First-principles data

Crystal & Space group & Functional & Result \\
\hline
Ba6RhN & C2/m & r2SCAN+rVV10 & elastic stiffness C44 5.8 GPa; elastic stiffness C55 12.4 GPa; elastic stiffness C66 6.2 GPa; elastic stiffness C15 -0.4 GPa; elastic stiffness C25 -0.8 GPa; elastic stiffness C35 2.3 GPa \\
HgCo(SeCN)4 & I-4 & r²SCAN & elastic stiffness C16 -0.3 GPa \\
Sr$_{5}$P$_{8}$ & #12 & r2SCAN+rVV10 & elastic stiffness C44 37.2 GPa; elastic stiffness C55 41.2 GPa; elastic stiffness C66 35.2 GPa; elastic stiffness C15 -6.2 GPa; elastic stiffness C25 12.0 GPa; elastic stiffness C35 0.9 GPa \\
Ru$_{3}$Sr$_{6}$O$_{14}$ & #143 & r²SCAN & elastic stiffness C15 3.8 GPa \\
ZrZn4 & Fm-3m & r²SCAN & elastic stiffness C11 148 GPa; elastic stiffness C12 76.9 GPa; elastic stiffness C44 81.9 GPa \\
In$_{3}$YLa$_{5}$ & #193 & r²SCAN & elastic stiffness C11 59.2 GPa; elastic stiffness C12 36.6 GPa; elastic stiffness C13 18.4 GPa; elastic stiffness C33 83.4 GPa; elastic stiffness C44 21.6 GPa \\
HgUO4 & Cmmm & r2SCAN+rVV10 & elastic stiffness C44 49.7 GPa; elastic stiffness C55 19.5 GPa; elastic stiffness C66 2.5 GPa \\
Sn$_{3}$Pt$_{12}$Ti & #123 & r²SCAN & elastic stiffness C11 303 GPa; elastic stiffness C12 195 GPa; elastic stiffness C13 189 GPa; elastic stiffness C33 298 GPa; elastic stiffness C44 79.6 GPa; elastic stiffness C66 94.2 GPa \\
PF5 & I4/m & r2SCAN+rVV10 & elastic stiffness C11 20.1 GPa; elastic stiffness C12 12.4 GPa; elastic stiffness C13 11.2 GPa; elastic stiffness C33 221 GPa; elastic stiffness C44 20.7 GPa; elastic stiffness C66 16.2 GPa \\
Mo$_{4}$Nb$_{3}$Ti$_{2}$ & #164 & r²SCAN & elastic stiffness C11 246 GPa; elastic stiffness C12 166 GPa; elastic stiffness C13 155 GPa; elastic stiffness C33 293 GPa; elastic stiffness C44 60.4 GPa; elastic stiffness C14 -28.0 GPa \\
ZnPtNiMg & #119 & r²SCAN & elastic stiffness C11 203 GPa; elastic stiffness C12 107 GPa; elastic stiffness C13 136 GPa; elastic stiffness C33 166 GPa; elastic stiffness C44 91.7 GPa; elastic stiffness C66 81.5 GPa \\
C$_{7}$H$_{3}$NO$_{4}$Pb & #14 & r2SCAN+rVV10 & elastic stiffness C44 9.7 GPa; elastic stiffness C55 10.7 GPa; elastic stiffness C66 6.8 GPa; elastic stiffness C15 -1.3 GPa; elastic stiffness C25 2.4 GPa; elastic stiffness C35 -5.1 GPa \\